Computed values

Compound	Space group	Method	Remark	Formation energy [eV/atom]	lab value
Pt5InGe	P4/mmm	DFT (r2SCAN)	-	-0.45	-
SrLa2Sn	P4/mmm	DFT (r2SCAN)	-	-0.43	-
uranic oxide	P1̄, triclinic	r2SCAN+D4	-	-3.23	UO3 (phase not stated): formation enthalpy = -291 kcal/mol, or -3.155 eV/atom (298 K)
CsCuO	Pnma, orthorhombic	DFT (r2SCAN)	-	-1.08	-
Li₈TaO₆	R3̄, rhombohedral	DFT (LDA)	doubtful: it includes the strain energy of another functional's geometry	-2.24	-
HfSnGe₄Si₂O₁₆	Cm, monoclinic	DFT-PBE	-	-1.93	-
GaAl2N3	P3m1	DFT (LDA)	-	-1.44	-
CoTeSeCl	C2/m, monoclinic	r2SCAN+rVV10	-	-0.48	-